DFT results

With r2SCAN meta-GGA, we obtain for Pd1 Zn3 [No. 59] an unscreened free-carrier plasma energy ħω_p of 7.56 eV, a minimum unscreened ħω_p over polarizations of 6.58 eV, a lowest bulk plasmon energy of 12.16 eV, a Q_LSP (−ε′/ε″) at 633 nm of 1.2, a fraction of incident sunlight absorbed by an opaque specimen of 27 % and a visible light transmission (VLT) through a 10 nm film of 38 %.
With r2SCAN meta-GGA, we obtain for Ca1 In3 Pt2 [No. 224] an unscreened free-carrier plasma energy ħω_p of 4.23 eV, a lowest bulk plasmon energy of 12.06 eV, a Q_LSP (−ε′/ε″) at 633 nm of 1.1, a fraction of incident sunlight absorbed by an opaque specimen of 29 %, a visible light transmission (VLT) through a 10 nm film of 41 % and a mean imaginary dielectric constant ε₂ due to interband transitions at wavelengths of 800 to 2500 nm of 55.